Calculated properties

gallium monophosphide / MS2 / conventional cell volume 161.3 Å³ / number of formula units Z 4 / volume per atom 20.16 Å³
AgMg5 [I4/mcm] / DFT-HSE06 / conventional cell volume 547.7 Å³ / number of atoms in the cell 24
CoAg₂Ca₂O₂S₂ [I4/mmm, #139] / MACE-MPA-0 (machine-learned potential) / conventional cell volume (18 atoms) 289.4 Å³
Al₂Cd₂O₄Se [P3̄m1, #164] / r²SCAN+D3(BJ) / conventional cell volume 120.8 Å³ / number of atoms in the cell 9 / volume per atom 13.42 Å³
lanthanum diphosphide [Fm3̄m, #225] / DFT-HSE06 / conventional cell volume (Z = 4) 313.6 Å³ / volume per atom 26.14 Å³
zirconium niobium nitride ZrNb₄N₅ [I4/mmm, #139] / DFT (LDA) / conventional cell volume (20 atoms) 212.4 Å³
MgTlLiNaSbSe₄ [R3m, #160] / r²SCAN+rVV10 / conventional cell volume (hexagonal axes) 674.2 Å³ / number of formula units Z 3
EuSc2O4I [P4/mmm] / DFT-r2SCAN / conventional cell volume 132.3 Å³ / number of atoms in the cell 8
MoNi intermetallic [P4/mmm, #123] / HISS / conventional cell volume (Z = 1) 25.19 Å³
zinc selenogallate [P4̄2m, #111] / DFT-r2SCAN / conventional cell volume 168.2 Å³ / number of atoms in the cell 7 / volume per atom 24.03 Å³
Hg₂Pb₂S₃Se [R3m, #160] / DFT-r2SCAN / conventional cell volume (hexagonal axes) 585.5 Å³ / number of formula units Z 3
PbYPS [P4/mmm, #123] / MACE-MPA-0 (machine-learned potential) / conventional cell volume (4 atoms) 99.26 Å³
cesium indium niobium oxide CsInNb₂O₇ [P4/mmm, #123] / DFT-PBEsol / conventional cell volume (11 atoms) 165.5 Å³ / volume per atom 15.05 Å³
hafnium titanium telluride Hf₂TiTe₆ [C2/m, #12] / r²SCAN+rVV10 / conventional cell volume 550.6 Å³ / number of formula units Z 2
cesium silver iodide Cs₃AgI₄ [P4̄2₁c, #114] / DFT-PBE / conventional cell volume (16 atoms) 809.4 Å³ / volume per atom 50.59 Å³
VCd₁₂ intermetallic [Im3̄, #204] / PET-OMat-S (machine-learned potential) / conventional cell volume 589.1 Å³ / number of formula units Z 2 / volume per atom 22.66 Å³